Simulation summary

According to DFT (r2SCAN), cubic lithium tantalum iron hydride (LiTaFe2H6) (space group Fm-3m) has a total spin moment of 0.00 μB/formula unit.

At the DFT (r2SCAN) level, trigonal cadmium rhodium neptunium oxide (CdRhNpO6) (space group P-31c) shows a total spin moment of 0.00 μB/formula unit.

At the DFT (r2SCAN) level, tetragonal intermetallic Zr3In4 (space group P4/mbm) shows a total spin moment of 0.00 μB/formula unit.

At the DFT (PBEsol) level, triclinic chromium nickel sulfide (CrNi2S4) (space group P-1) (remark: not the ground state) shows a total spin moment of 0.00 μB/formula unit.